First-principles data

Task: estimate the SG4 result for F1 H2 K3 (space group Immm) (under an applied pressure of 3 GPa) (remark: without LO-TO splitting).
Answer: highest phonon wavenumber at q = 0 (without LO–TO splitting) 776 cm-1

Task: estimate the DFT (r2SCAN) result for ruthenium monoboride (space group I41md).
Answer: color coordinate L* 76, CIE a* -3, CIE b* -1 and CIE 1976 a,b chroma 3

Q: What does hybrid DFT (HSE06) give for Eu2Nb2O7 (space group C2/m)?
A: The calculated smallest direct gap is 1.26 eV.

Task: estimate the DFT (r2SCAN) result for B3 Hf1 Ti1 (space group Cmcm).
Answer: principal EFG component Vzz at the Hf site -12.8 ×10²¹ V/m², ηQ(Hf) 0.77, Hf quadrupolar coupling constant CQ (absolute value) 1043 MHz, highest pure quadrupole resonance frequency of hafnium 209 MHz, principal EFG component Vzz at the Ti site 2.36 ×10²¹ V/m² and ηQ(Ti) 0.65

Task: estimate the DFT (r2SCAN) result for In1 Sb4 Sc1 Y2 (space group I-4m2).
Answer: DOS within ~0.2 eV of EF 0.277 states/eV per atom

Q: What does DFT (r2SCAN) give for Cu2CdO4 (space group I41/a)?
A: The hull distance is 0.0 meV/atom, the cohesive energy Ec is 3.76 eV atom⁻¹ and the ρ is 6.76 g/cc.

Task: estimate the r2SCAN+U result for manganese orthostannate (space group Pbam).
Answer: formation enthalpy -1.98 eV atom⁻¹

Q: What does DFT (r2SCAN) give for Al1 Mg1 Zn2 (space group Cmcm)?
A: The ρλ product along the least favorable axis is 24.2 ×10⁻¹⁶ Ω m².

Task: estimate the GLLB-SC result for Br2 Cl2 I2 Rb2 Te1 (space group C2/m) (under uniaxial strain of -4.5% in the [010] direction, other dimensions fixed).
Answer: calculated smallest valence-to-conduction band gap at the same k-point 3.217 eV

Q: What does r2SCAN+U give for Na4 Ni1 O6 Te1 (space group P-1)?
A: The elastic tensor component C11 is 201 GPa, the elastic tensor component C12 is 35.4 GPa, the elastic tensor component C13 is 54.9 GPa, the elastic tensor component C22 is 157 GPa, the elastic tensor component C23 is 36.5 GPa and the elastic tensor component C33 is 166 GPa.

Task: estimate the r2SCAN+rVV10 result for RaCuCmSe3 (space group Cmcm).
Answer: cell volume per atom 27.1 Å³/atom

Task: estimate the DFT (r2SCAN) result for W in Al at 600 K.
Answer: ΔV per solute atom -2.80 Å³

Task: estimate the r2SCAN+D3(BJ) result for Nb2 S4 Se2 W1 (space group P3m1).
Answer: cell volume per atom 20.3 Å³/atom

Task: estimate the DFT (r2SCAN) result for the (10-10) facet of Ba1 Pt3 (space group R-3m) (thickness t = 5.2 Å).
Answer: DOS within ~0.2 eV of EF 0.724 states/eV per atom

Q: What does hybrid DFT (HSE06) give for La3 Mn2 O7 (space group I4/mmm) (remark: doubtful: it includes the strain energy of another functional's geometry)?
A: The formation enthalpy is -2.84 eV atom⁻¹.

Task: estimate the DFT (r2SCAN) result for the (102) surface of LiSrAlN2 (space group P21/c).
Answer: surface ionization potential 2.70 eV

Q: What does r2SCAN+U give for Ce1 Mn3 O12 Ra4 (space group R-3m)?
A: The net magnetic moment μ is 0.00 μB/atom.

Q: What does hybrid DFT (HSE06) give for a random alloy of LuV0.5Mn0.5O3 (space group Pnma)?
A: The calculated E_gap is 1.48 eV.

Q: What does hybrid DFT (HSE06) give for an oxygen self-interstitial in Hf3 O8 Sn1 (space group P2) (remark: further charges may be stable)?
A: The (3+/2+) CTL above the VBM is 0.41 eV, the (3+/2+) CTL below the CBM is 5.10 eV, the (2+/0) CTL above the VBM is 0.81 eV, the (2+/0) CTL below the CBM is 4.70 eV, the (0/2-) CTL above the VBM is 2.74 eV and the (0/2-) CTL below the CBM is 2.76 eV.

Task: estimate the HSE12s result for C4 Hf2 Mo1 V1 (space group Pmmm).
Answer: calculated E_gap 0.00 eV

Task: estimate the DFT (r2SCAN) result for Cu5Ga3 (space group Cmcm).
Answer: Bader partial charge averaged over Cu sites -0.12 e and Bader partial charge averaged over Ga sites 0.21 e

Q: What does r2SCAN + SOC give for holes in the valence band of strontium tetraphosphate (space group P-1) (remark: The holes are so heavy that they may hop rather than move in bands, which the calculation assumes)?
A: The Seebeck coefficient at 300 K and a carrier concentration of 1e+18 cm⁻³ is 716 uV/K, the Seebeck coefficient at 300 K and a carrier concentration of 1e+19 cm⁻³ is 517 uV/K and the Seebeck coefficient at 300 K and a carrier concentration of 1e+20 cm⁻³ is 317 uV/K.

Task: estimate the hybrid DFT (HSE06) result for O 1s core-level photoemission in scheelite-type calcium molybdate.
Answer: binding energy relative to the valence band maximum 526.61 eV

Q: What does DFT (r2SCAN) give for Au3 In1 Pd4 (space group I4/mmm)?
A: The median phonon energy weighted by contribution to the resistivity at 77 K is 10 meV.

Task: estimate the r2SCAN+rVV10 result for Pb1 S3 (space group P21/m).
Answer: elastic tensor component C46 -1.9 GPa

Q: What does r2SCAN+U give for Cr1 F6 Na1 Sn1 (space group P-31c)?
A: The VB effective density of states at 300 K is 5.6e+19 cm⁻³, the splitting between the top valence band and the next same-spin band is 0.36 eV and the depth of the opposite-spin valence-band top below the VBM is 0.36 eV.

Task: estimate the DFT (r2SCAN) result for O6 Pt2 Rh1 Zn1 (space group Cmmm).
Answer: color coordinate L* 62, CIE a* 3, CIE b* -8 and CIE 1976 a,b chroma 8

Q: What does DFT (r2SCAN) give for K3 O6 Sb1 Sr2 (space group C2/m)?
A: The per-atom electron population of the occupied O(2p) states is 5.2 and the O 2p-band center vs. VBM (occupied states) is -1.13 eV.

Q: What does r2SCAN+rVV10 give for Te6 Ti5 (space group C2/m) (remark: the magnetic order is undecided)?
A: The site magnetic moment (max.) is 1.08 μ_B, the magnetization is 0.00 T and the magnitude of the spin polarization at the Fermi level is 0.00 %.

Task: estimate the r2SCAN+rVV10 result for ordered Ba0.5Sr0.5S (space group R-3m).
Answer: formation enthalpy -2.46 eV atom⁻¹

Task: estimate the DFT (r2SCAN) result for ordered Ag3In0.2Al0.8 (space group P4/mmm).
Answer: Ag 4d contribution to N(EF) in states per eV per Ag atom 0.049, In 5s contribution to N(EF) in states per eV per In atom 0.086, In 5p contribution to N(EF) in states per eV per In atom 0.54 and Al 3p contribution to N(EF) in states per eV per Al atom 0.57

Q: What does DFT (r2SCAN) give for Sn1 Ti3 (space group Pm-3n)?
A: The local magnetic moment on Ti is 0.84 μ_B and the local magnetic moment on Sn is -0.05 μ_B.